* CdTl2Te2 in Ibam, No. 72: r2SCAN meta-GGA energy of formation -0.4 eV per atom
* CdCu2La2 in Immm, No. 71: r2SCAN meta-GGA (remark: doubtful: it includes the strain energy of another functional's geometry) energy of formation -0.2 eV per atom
* Re4ZrB5 in Cmcm, No. 63: r2SCAN meta-GGA energy of formation -0.3 eV per atom
* RhW2B2 in P4/mbm, No. 127: r2SCAN meta-GGA energy of formation -0.3 eV per atom